Simulation summary

When BaCdOSe in P63mc is calculated with PET-OMAD-S+D3(BJ) (machine-learned potential), the frequency of the lowest Γ-point optical mode (negative values denote imaginary frequencies) is 44.71 cm⁻¹, the lattice thermal conductivity (κ<sub>xx</sub> + κ<sub>yy</sub> + κ<sub>zz</sub>)/3 at 300 K is 2.882 W/(m K), the lattice thermal conductivity κ<sub>⊥</sub> (normal to c) at 300 K is 3.229 W/(m K), the lattice thermal conductivity κ<sub>L</sub> along c at 300 K is 2.188 W/(m K) and the direction-averaged lattice contribution to the thermal conductivity at 300 K with every element isotopically pure is 2.909 W/(m K). When B<sub>2</sub>NP in P-4m2 (at p = 2 GPa) is calculated with vdW-DF3-opt2, the frequency of the lowest Γ-point optical mode (negative values denote imaginary frequencies) is 408.8 cm⁻¹. When SrRuO3 in I4/mcm is calculated with MACE-MPA-0 (machine-learned potential), the frequency of the lowest Γ-point optical mode (negative values denote imaginary frequencies) is -67.03 cm⁻¹. When Sc<sub>3</sub>Se<sub>2</sub>S in Immm (uniaxial [001] strain of +2%, laterally clamped) is calculated with GGA-PBEsol, the frequency of the lowest Γ-point optical mode (negative values denote imaginary frequencies) is 85.61 cm⁻¹. When In<sub>2</sub>Al<sub>2</sub>N<sub>3</sub>As in Pm (-3% biaxial strain parallel to (001)) is calculated with GGA-PBEsol, the frequency of the lowest Γ-point optical mode (negative values denote imaginary frequencies) is 52.81 cm⁻¹. We ran GGA-PBEsol on CuIn<sub>3</sub>P<sub>2</sub>Te<sub>2</sub> in P-4m2 and found that its frequency of the lowest Γ-point optical mode (negative values denote imaginary frequencies) is 42.49 cm⁻¹. We ran HSE on TaAu<sub>6</sub>Al in P4/mmm and found that its frequency of the lowest Γ-point optical mode (negative values denote imaginary frequencies) is -45.51 cm⁻¹. When Al<sub>3</sub>NPAs in P3m1 (uniaxial [1-100] strain of +2%, laterally clamped) is calculated with GGA-PBEsol, the frequency of the lowest Γ-point optical mode (negative values denote imaginary frequencies) is 48.67 cm⁻¹. We ran AM05 on HfIn<sub>2</sub>Al in I-4m2 and found that its frequency of the lowest Γ-point optical mode (negative values denote imaginary frequencies) is 75.87 cm⁻¹. We ran HSE on NbTiSi in I4/mmm (lattice parameters set to HfTiSi values) and found that its frequency of the lowest Γ-point optical mode (negative values denote imaginary frequencies) is 106.3 cm⁻¹. When AuSO<sub>4</sub> in I-4 is calculated with HSE, the frequency of the lowest Γ-point optical mode (negative values denote imaginary frequencies) is -71.24 cm⁻¹. When CsKNaSb in P-3m1 is calculated with r²SCAN, the frequency of the lowest Γ-point optical mode (negative values denote imaginary frequencies) is 35.80 cm⁻¹. We ran GGA-PBEsol on Ga<sub>2</sub>Al<sub>4</sub>PNAs<sub>4</sub> in Cm (sheared by +4.5% between the [001] and [010] axes) and found that its frequency of the lowest Γ-point optical mode (negative values denote imaginary frequencies) is 72.21 cm⁻¹. When ZrPd2O6 in P-31m (-0.5% uniaxial strain along [1-100]) is calculated with r²SCAN, the frequency of the lowest Γ-point optical mode (negative values denote imaginary frequencies) is 196.9 cm⁻¹, the direction-averaged optical dielectric constant is 8.704 and the zero-frequency electronic refractive index (directional average) is 2.950. When CoAl2 in I4/mmm is calculated with optPBE-vdW, the frequency of the lowest Γ-point optical mode (negative values denote imaginary frequencies) is 220.2 cm⁻¹. When CaCu<sub>4</sub>Tl in F-43m is calculated with HSE, the frequency of the lowest Γ-point optical mode (negative values denote imaginary frequencies) is 83.53 cm⁻¹.